- Nb2Fe3Si (P6_3/mmc): DFT (r2SCAN) energy above hull (E_hull) 0.0 meV per atom, cohesive energy (E_coh) 5.60 eV/atom, DOS at E_F 0.94 per eV per atom, unenhanced Sommerfeld coefficient γ 13.26 mJ/(mol K²), mass density 7.89 g/cm^3
- CaAu4Zn2Sn (R-3m): DFT (r2SCAN) energy above hull (E_hull) 93 meV per atom, cohesive energy (E_coh) 3.10 eV/atom, DOS at E_F 0.39 per eV per atom, unenhanced Sommerfeld coefficient γ 7.28 mJ/(mol K²), mass density 11.01 g/cm^3, heat of formation with spin-orbit effects included -0.349 eV/atom
- SrLa3Al8 (P3m1): DFT (r2SCAN) energy above hull (E_hull) 33 meV per atom, cohesive energy (E_coh) 3.97 eV/atom, DOS at E_F 0.57 per eV per atom, unenhanced Sommerfeld coefficient γ 16.2 mJ/(mol K²), mass density 4.39 g/cm^3
- HfZrCoAs (P2_1/m): DFT (r2SCAN) energy above hull (E_hull) 71 meV per atom, DOS at E_F 0.57 per eV per atom, unenhanced Sommerfeld coefficient γ 5.40 mJ/(mol K²), mass density 9.63 g/cm^3, heat of formation with spin-orbit effects included -0.803 eV/atom
- Y2Ag3Au2 (Cmmm): DFT (r2SCAN) energy above hull (E_hull) 83 meV per atom, cohesive energy (E_coh) 3.86 eV/atom, DOS at E_F 0.41 per eV per atom, unenhanced Sommerfeld coefficient γ 6.72 mJ/(mol K²), mass density 9.94 g/cm^3, heat of formation with spin-orbit effects included -0.490 eV/atom
- Sc4MgAg2Zn (R-3m): DFT (r2SCAN) energy above hull (E_hull) 17 meV per atom, cohesive energy (E_coh) 3.36 eV/atom, DOS at E_F 0.78 per eV per atom, unenhanced Sommerfeld coefficient γ 14.72 mJ/(mol K²), mass density 4.97 g/cm^3
- Co7As4 (Amm2): DFT (r2SCAN) energy above hull (E_hull) 151 meV per atom, cohesive energy (E_coh) 4.05 eV/atom, DOS at E_F 0.34 per eV per atom, unenhanced Sommerfeld coefficient γ 8.8 mJ/(mol K²), mass density 8.66 g/cm^3
- Ti4Co4Ge7 (I4/mmm): DFT (r2SCAN) energy above hull (E_hull) 16 meV per atom, cohesive energy (E_coh) 4.76 eV/atom, DOS at E_F 0.56 per eV per atom, unenhanced Sommerfeld coefficient γ 19.8 mJ/(mol K²), mass density 7.55 g/cm^3
- ScHfSe3 (C2/m): DFT (r2SCAN) energy above hull (E_hull) 46 meV per atom, cohesive energy (E_coh) 5.27 eV/atom, DOS at E_F 0.35 per eV per atom, unenhanced Sommerfeld coefficient γ 4.15 mJ/(mol K²), mass density 6.55 g/cm^3, heat of formation with spin-orbit effects included -1.668 eV/atom
- Ni3CoS4 (P-43m): DFT (r2SCAN) energy above hull (E_hull) 80 meV per atom, cohesive energy (E_coh) 4.23 eV/atom, DOS at E_F 0.62 per eV per atom, unenhanced Sommerfeld coefficient γ 11.60 mJ/(mol K²), mass density 4.59 g/cm^3
- FeRh9Ga2 (P4/mmm): DFT (r2SCAN) energy above hull (E_hull) 76 meV per atom, cohesive energy (E_coh) 5.17 eV/atom, DOS at E_F 0.92 per eV per atom, unenhanced Sommerfeld coefficient γ 25.9 mJ/(mol K²), mass density 11.36 g/cm^3
- ordered SnSe0.75S0.25 (P2/c): r2SCAN+rVV10 energy above hull (E_hull) 58 meV per atom, cohesive energy (E_coh) 3.56 eV/atom, DOS at E_F 0.002 per eV per atom, unenhanced Sommerfeld coefficient γ 0.010 mJ/(mol K²), mass density 5.88 g/cm^3, heat of formation with spin-orbit effects included -0.421 eV/atom
- ScMgSn (Pnma): DFT (r2SCAN) energy above hull (E_hull) 47 meV per atom, cohesive energy (E_coh) 3.48 eV/atom, DOS at E_F 0.57 per eV per atom, unenhanced Sommerfeld coefficient γ 4.02 mJ/(mol K²), mass density 4.55 g/cm^3, heat of formation with spin-orbit effects included -0.485 eV/atom
- MgAg5Al2 (I4/mmm): DFT (r2SCAN) energy above hull (E_hull) 34 meV per atom, cohesive energy (E_coh) 2.98 eV/atom, DOS at E_F 0.21 per eV per atom, unenhanced Sommerfeld coefficient γ 4.08 mJ/(mol K²), mass density 7.65 g/cm^3
- Y3Cu2In (P4/mmm): DFT (r2SCAN) energy above hull (E_hull) 43 meV per atom, cohesive energy (E_coh) 4.11 eV/atom, DOS at E_F 0.63 per eV per atom, unenhanced Sommerfeld coefficient γ 9.00 mJ/(mol K²), mass density 6.20 g/cm^3
- La3Ir2In3 (P-62m): DFT (r2SCAN) energy above hull (E_hull) 75 meV per atom, cohesive energy (E_coh) 4.84 eV/atom, DOS at E_F 0.72 per eV per atom, unenhanced Sommerfeld coefficient γ 13.52 mJ/(mol K²), mass density 9.24 g/cm^3, heat of formation with spin-orbit effects included -0.670 eV/atom
- Y2PdCuGa4 (Amm2): DFT (r2SCAN) energy above hull (E_hull) 12 meV per atom, cohesive energy (E_coh) 4.16 eV/atom, DOS at E_F 0.26 per eV per atom, unenhanced Sommerfeld coefficient γ 4.96 mJ/(mol K²), mass density 7.26 g/cm^3
- NdSeS (P2_1/c): DFT (r2SCAN) energy above hull (E_hull) 0.0 meV per atom, DOS at E_F 0.06 per eV per atom, unenhanced Sommerfeld coefficient γ 0.45 mJ/(mol K²), mass density 6.02 g/cm^3
- K8PaO6 (R-3): r2SCAN+rVV10 energy above hull (E_hull) 0.0 meV per atom, cohesive energy (E_coh) 4.03 eV/atom, DOS at E_F 0.11 per eV per atom, unenhanced Sommerfeld coefficient γ 3.9 mJ/(mol K²), mass density 2.69 g/cm^3, heat of formation with spin-orbit effects included -1.948 eV/atom
- TlSe3 (Aea2): r2SCAN+rVV10 energy above hull (E_hull) 77 meV per atom, cohesive energy (E_coh) 2.72 eV/atom, DOS at E_F 0.60 per eV per atom, unenhanced Sommerfeld coefficient γ 5.68 mJ/(mol K²), mass density 6.53 g/cm^3, heat of formation with spin-orbit effects included -0.080 eV/atom
- Ca3Cu6As5 (Pmmn): DFT (r2SCAN) energy above hull (E_hull) 8 meV per atom, cohesive energy (E_coh) 3.75 eV/atom, DOS at E_F 0.28 per eV per atom, unenhanced Sommerfeld coefficient γ 9.4 mJ/(mol K²), mass density 5.95 g/cm^3
- Sc2MgGa2 (P4/mbm): DFT (r2SCAN) energy above hull (E_hull) 0.0 meV per atom, cohesive energy (E_coh) 3.66 eV/atom, DOS at E_F 0.63 per eV per atom, unenhanced Sommerfeld coefficient γ 7.45 mJ/(mol K²), mass density 4.24 g/cm^3
- Zr2Pd9Au (P4/mmm): DFT (r2SCAN) energy above hull (E_hull) 0.0 meV per atom, cohesive energy (E_coh) 4.93 eV/atom, DOS at E_F 0.29 per eV per atom, unenhanced Sommerfeld coefficient γ 8.2 mJ/(mol K²), mass density 11.64 g/cm^3, heat of formation with spin-orbit effects included -0.624 eV/atom
- Fe2TiGe (P4/mmm): DFT (r2SCAN) energy above hull (E_hull) 127 meV per atom, cohesive energy (E_coh) 4.73 eV/atom, DOS at E_F 0.47 per eV per atom, unenhanced Sommerfeld coefficient γ 4.48 mJ/(mol K²), mass density 7.13 g/cm^3